Simulation summary

chalcopyrite silver selenogallate; DFT-PBE; E_form: -0.45 eV atom⁻¹; vs measured: formation enthalpy = -239.4 kJ/mol (298 K, EMF)
HfN (F-43m); RPA@r2SCAN; E_form: -1.43 eV atom⁻¹; vs measured: HfN (cubic, Fm-3m): formation enthalpy = -369 kJ/mol (298 K)
In13Sn3 (Amm2, No. 38); DFT-r2SCAN; E_form: 0.04 eV atom⁻¹
SnHgSeTe (P63mc, No. 186); rVV10; E_form: -0.10 eV atom⁻¹
Ca2SnGe2 (P4/mbm); r2SCAN+rVV10; E_form: -0.64 eV atom⁻¹
C11H13NO3 (P21, No. 4); r2SCAN+rVV10; E_form: -0.19 eV atom⁻¹
In4SnBi4 (I4/m, No. 87); r2SCAN+rVV10; E_form: 0.10 eV atom⁻¹
NaGaS2 (P-3m1, No. 164); DFT-PBEsol; E_form: -0.88 eV atom⁻¹
Ag2BiSnSe4 (R3m, No. 160); DFT-r2SCAN; E_form: -0.26 eV atom⁻¹
ZrSiTe (P4/nmm); r2SCAN+rVV10; E_form: -0.92 eV atom⁻¹
Ba3Pt3Zn8 (Immm, No. 71); DFT-r2SCAN; E_form: -0.47 eV atom⁻¹
RbBaBO3 (C2/m, No. 12); DFT-HSE06 (remark: doubtful: it includes the strain energy of another functional's geometry); E_form: -2.47 eV atom⁻¹
Ba3Cr2H12 (P-3m1, No. 164); DFT-r2SCAN; E_form: -0.43 eV atom⁻¹
ordered Ge0.5Si0.5S2 (I-4, No. 82); DFT-r2SCAN; E_form: -0.60 eV atom⁻¹
triiron nitride (Fe3N) (P4mm, No. 99); DFT-r2SCAN; E_form: 0.32 eV atom⁻¹
Fr2PdP2 (Cmcm, No. 63); r2SCAN+rVV10; E_form: -0.61 eV atom⁻¹
Pd4As (P-421c, No. 114); DFT-PBEsol; E_form: -0.30 eV atom⁻¹
cubic trimagnesium dinitride; DFT-r2SCAN; E_form: -0.92 eV atom⁻¹; vs measured: formation enthalpy = -0.9601 eV/atom (298 K)
Zr2IrRu3 (R-3m, No. 166); vdW-DF-C09 (remark: doubtful: it includes the strain energy of another functional's geometry); E_form: -0.44 eV atom⁻¹
Ba5GaIr2O11 (Pnma, No. 62); DFT-r2SCAN; E_form: -2.24 eV atom⁻¹
Fe4Al (I4/m, No. 87); DFT-r2SCAN; E_form: -0.09 eV atom⁻¹
HfAuAl (F-43m, No. 216); RPA@r2SCAN; E_form: -0.51 eV atom⁻¹
Al3BC3 (Imm2, No. 44); DFT-r2SCAN; E_form: 0.00 eV atom⁻¹
C15H12N2O6 (P-1); r2SCAN+rVV10; E_form: -0.24 eV atom⁻¹
Mg5Ni (P4/mmm); DFT-PBEsol; E_form: -0.03 eV atom⁻¹
CaTiSi2O7 (C2); DFT-r2SCAN; E_form: -3.21 eV atom⁻¹
PbFeO(BO3) (Pnma); r2SCAN+U; E_form: -1.99 eV atom⁻¹
TlAuPaTe3 (P21/m, No. 11); r2SCAN+rVV10; E_form: -0.63 eV atom⁻¹
W5Si3-type pentavanadium trisilicide; optB86b-vdW; E_form: -0.57 eV atom⁻¹; vs measured: formation enthalpy = -395 kJ/mol, or -0.512 eV/atom
CuGeAsTe (Pmn21, No. 31); DFT-HSE06; E_form: -0.12 eV atom⁻¹
InGa2TeSe2 (P3m1, No. 156); PET-OMAD-S+D3(BJ) (machine-learned potential); E_form: -0.38 eV atom⁻¹
SrCa4Pt2 (P21/m, No. 11); DFT-r2SCAN; E_form: -0.66 eV atom⁻¹